When Mg5Au (P-62m) is calculated with r2SCAN, the Au-5d N(EF) per eV per Au atom is 0.026.

When Y4Cu3Ga (R-3m) is calculated with r2SCAN, the Y-4d N(EF) per eV per Y atom is 0.78, the Cu-3d N(EF) per eV per Cu atom is 0.11, the Ga-4s N(EF) per eV per Ga atom is 0.021 and the Ga-4p N(EF) per eV per Ga atom is 0.53.

When Sc3ZrSn2 (P-4m2) is calculated with r2SCAN, the Sc-3d N(EF) per eV per Sc atom is 0.32, the Zr-4d N(EF) per eV per Zr atom is 0.20, the Sn-5s N(EF) per eV per Sn atom is 0.002 and the Sn-5p N(EF) per eV per Sn atom is 0.15.

When LaNi2Ga4 (Pnma) is calculated with r2SCAN, the La-5d N(EF) per eV per La atom is 0.49, the La-4f N(EF) per eV per La atom is 0.079, the Ni-3d N(EF) per eV per Ni atom is 0.38, the Ga-4s N(EF) per eV per Ga atom is 0.030 and the Ga-4p N(EF) per eV per Ga atom is 0.24.

When FeSn4 (I4/mmm) is calculated with r2SCAN, the Fe-3d N(EF) per eV per Fe atom is 0.57, the Sn-5s N(EF) per eV per Sn atom is 0.059 and the Sn-5p N(EF) per eV per Sn atom is 0.24.

We ran r2SCAN on BaCaSn4 (F-43m) and found that its Ba-5d N(EF) per eV per Ba atom is 0.10, its Ca-3d N(EF) per eV per Ca atom is 0.053, its Sn-5s N(EF) per eV per Sn atom is 0.045 and its Sn-5p N(EF) per eV per Sn atom is 0.14.

When SnBiAs2 (R3m) is calculated with r²SCAN+rVV10, the Sn-5s N(EF) per eV per Sn atom is 0.22, the Sn-5p N(EF) per eV per Sn atom is 0.34, the Bi-6s N(EF) per eV per Bi atom is 0.064, the Bi-6p N(EF) per eV per Bi atom is 0.40, the As-4s N(EF) per eV per As atom is 0.044 and the As-4p N(EF) per eV per As atom is 0.44.

We ran r2SCAN on Sr5Ge3F (I4/mcm) and found that its Sr-4d N(EF) per eV per Sr atom is 0.29, its Ge-4s N(EF) per eV per Ge atom is 0.002, its Ge-4p N(EF) per eV per Ge atom is 0.79 and its F-2p N(EF) per eV per F atom is 0.008.

We ran r2SCAN on Ba2MgTaO6 (Fm-3m) and found that its Ba-5d N(EF) per eV per Ba atom is 0.039, its Ta-5d N(EF) per eV per Ta atom is 0.016 and its O-2p N(EF) per eV per O atom is 0.77.

When Mg5ZnAl2 (Cmcm) is calculated with r2SCAN, the Zn-3d N(EF) per eV per Zn atom is 0.012 and the Al-3p N(EF) per eV per Al atom is 0.42.

We ran r2SCAN on Li2CeFeH8 (P2/m) and found that its Ce-5d N(EF) per eV per Ce atom is 0.042, its Ce-4f N(EF) per eV per Ce atom is 1.64, its Fe-3d N(EF) per eV per Fe atom is 0.22 and its H-1s N(EF) per eV per H atom is 0.002.

We ran r2SCAN on Ni2IrB (Cmcm) and found that its Ni-3d N(EF) per eV per Ni atom is 0.95, its Ir-5d N(EF) per eV per Ir atom is 1.06 and its B-2p N(EF) per eV per B atom is 0.12.